Computed values

MnPtPdNi5 (P4/mmm) was studied in PBEsol+SOC (remark: another spin order may be lower), where its total magnetic moment per formula unit equals 5.87 Bohr magnetons. Within DFT (r2SCAN), V₆Li₂O₁₃ (C2/m) is found to have a net magnetic moment of 6.00 μB/formula unit. Within AM05+SOC, RuCrTiTa (P4mm) is found to have a total spin moment of 0.25 μB/formula unit. Heusler SnCo₂Ti (Fm-3m) was studied in MS2, where its total spin moment equals 2.0 μB/formula unit. CsCu3Te3 (Cmcm) was studied in DFT (r2SCAN), where its net moment per formula unit equals 0.00 μB. Within DFT (r2SCAN), InZn₇Mg₂SbTeO₁₆ (C222₁) is found to have a magnetic moment of 0.00 μB per formula unit. AgBaO₂Br (Fmmm) was studied in r²SCAN+rVV10, where its magnetic moment per formula unit equals 0.00 μB. MgPbTeO₆ (P4₂nm) was studied in r²SCAN+rVV10, where its total magnetic moment equals 0.00 μB/formula unit.